DFT results

Ta4TiC5 (space group R-3m) by PET-OMat-S (machine-learned potential) -> volume of the unit cell (hexagonal axes, Z = 3) 331.3 Å³
HfRuGa (space group P-62m) by DFT-r2SCAN -> unit-cell volume (9 atoms) 144.7 Å³
WMoO5 (space group Amm2) by PET-OMat-S (machine-learned potential) -> volume of the unit cell 197.1 Å³, number of atoms in the cell 14
Cu2Sb-type MnAlGe (space group P4/nmm) by DFT-PBEsol -> cell volume 86.34 Å³, number of atoms in the cell 6
Cs2Cu2SnTe4 (space group C222) by DFT-r2SCAN -> conventional cell volume 622.5 Å³, number of formula units Z 2
CdHgZn2S4 (space group C2) by DFT-r2SCAN -> unit cell volume (16 atoms) 358.5 Å³, volume per atom 22.41 Å³
B2 CoFe (space group Pm-3m) by MEAM (force field) -> volume of the conventional unit cell (2 atoms) 23.36 Å³
ZrTaSiN (space group R3m) by MACE-MPA-0 (machine-learned potential) -> cell volume (hexagonal axes, Z = 3) 175.9 Å³
Rh2BiSb (space group Pmn21) by r2SCAN+rVV10 -> volume of the unit cell (Z = 2) 154.6 Å³
Bi2RuFeO6 (space group R3) by DFT-PBE -> conventional cell volume (hexagonal axes, Z = 3) 384.2 Å³
TaHfC2 (space group P4/mmm) by DFT-r2SCAN -> cell volume (Z = 1) 46.86 Å³
δ′-NbN by DFT-PBE -> cell volume 43.39 Å³, number of formula units Z 2
Si5C3Ge2 (space group I-4m2) by DFT-r2SCAN -> conventional cell volume (20 atoms) 278.6 Å³
CuBiS2 (space group I-42d) by PET-OMAD-S+D3(BJ) (machine-learned potential) -> conventional cell volume (Z = 4) 363.2 Å³
Au4Al3 (space group Fmmm) by DFT-PBEsol -> unit-cell volume (28 atoms) 453.7 Å³
Al3NPAs (space group Imm2) by DFT-PBEsol -> volume of the conventional unit cell 204.2 Å³, number of formula units Z 2, volume per atom 17.01 Å³
Mn4NiC2As (space group P-6m2) by DFT-PBEsol -> volume of the unit cell 83.37 Å³, number of formula units Z 1
Sr23SiO24 (space group Pm) by DFT-r2SCAN -> unit cell volume 823.2 Å³, number of formula units Z 1
Hf2S3Se (space group Pm) by rev-vdW-DF2 -> unit cell volume (6 atoms) 136.5 Å³
SnS2 (space group R-3m) by r2SCAN+D3(BJ) -> cell volume V (hexagonal axes, Z = 9) 620.1 Å³, volume per atom 22.97 Å³
La2NiTe (space group R-3m) by DFT-PBEsol -> unit-cell volume (hexagonal axes, 12 atoms) 340.8 Å³, volume per atom 28.40 Å³
Ba2AlTaO6 (space group Fm-3m) by r2SCAN+D3(BJ)-ATM -> volume of the unit cell (Z = 4) 504.1 Å³
SmZnGe (space group P63/mmc) by DFT-PBE -> volume of the unit cell (Z = 4) 256.3 Å³, volume per atom 21.36 Å³
Sc4ZrCo5 (space group P4/mmm) by DFT-r2SCAN -> conventional cell volume (10 atoms) 157.2 Å³
Ta3Hg (space group Pm-3n) by DFT-PBEsol -> cell volume V (Z = 2) 143.3 Å³, volume per atom 17.92 Å³
ZrFe4Ge2 (space group Pnnm) by DFT-r2SCAN -> volume of the unit cell (14 atoms) 199.5 Å³
PtSiS (space group Pca21) by DFT-PBEsol -> conventional cell volume 191.9 Å³, number of atoms in the cell 12, volume per atom 15.99 Å³
KCdAs (space group P4/nmm) by DFT-PBE -> cell volume 170.6 Å³, number of formula units Z 2
Zn2PCl (space group P41212) by DFT-HSE06 -> unit cell volume (16 atoms) 390.7 Å³
LiOsWO6 (space group R3) by DFT-r2SCAN -> volume of the conventional unit cell (hexagonal axes) 300.5 Å³, number of formula units Z 3, volume per atom 11.13 Å³
ZrPt2Ni (space group P4/mmm) by optPBE-vdW -> volume of the conventional unit cell (4 atoms) 62.89 Å³
NaSr3Be3(BO3)3F4 (space group R3m) by DFT-r2SCAN -> cell volume (hexagonal axes) 800.4 Å³, number of formula units Z 3, volume per atom 11.60 Å³